DFT results

Sr2AuGa4Al3 (#115) | r2SCAN meta-GGA | Im ε_inter at ħω = 3 eV 17 | Im ε_inter at ħω = 5 eV 5.0
Nb5Si3B (#193) | r2SCAN meta-GGA | Im ε_inter at ħω = 3 eV 16 | Im ε_inter at ħω = 5 eV 13
HfNi5Sb (#123) | r2SCAN meta-GGA | Im ε_inter at ħω = 3 eV 13 | Im ε_inter at ħω = 5 eV 9.2
Ca2Ir2ZnAl (#72) | r2SCAN meta-GGA | Im ε_inter at ħω = 0.5 eV 53 | Im ε_inter at ħω = 0.75 eV 44 | Im ε_inter at ħω = 1 eV 38 | Im ε_inter at ħω = 1.25 eV 27 | Im ε_inter at ħω = 1.5 eV 25 | Im ε_inter at ħω = 2 eV 21
CaYRh4Ge4 (#123) | r2SCAN meta-GGA | Im ε_inter at ħω = 0.5 eV 40 | Im ε_inter at ħω = 0.75 eV 30 | Im ε_inter at ħω = 1 eV 24 | Im ε_inter at ħω = 1.25 eV 24 | Im ε_inter at ħω = 1.5 eV 19 | Im ε_inter at ħω = 2 eV 16
Sc2Pd2Sn (#166) | r2SCAN meta-GGA | Im ε_inter at ħω = 0.5 eV 32 | Im ε_inter at ħω = 0.75 eV 41 | Im ε_inter at ħω = 1 eV 33 | Im ε_inter at ħω = 1.25 eV 23 | Im ε_inter at ħω = 1.5 eV 24 | Im ε_inter at ħω = 2 eV 21
ScTiZn2 (#225) | r2SCAN meta-GGA | Im ε_inter at ħω = 3 eV 13 | Im ε_inter at ħω = 5 eV 5.7
La5In4Sn (P4/mmm) | r2SCAN meta-GGA | Im ε_inter at ħω = 0.5 eV 33 | Im ε_inter at ħω = 0.75 eV 38 | Im ε_inter at ħω = 1 eV 48 | Im ε_inter at ħω = 1.25 eV 36 | Im ε_inter at ħω = 1.5 eV 29 | Im ε_inter at ħω = 2 eV 23